Calculated properties

At the DFT (PBEsol) level, low quartz (silica) shows a unit cell volume (Z = 3) of 116.1 Å³.

According to PBE+D3(BJ), ReS6Se2W3 in P3m1 has a volume of the unit cell (Z = 1) of 215.6 Å³.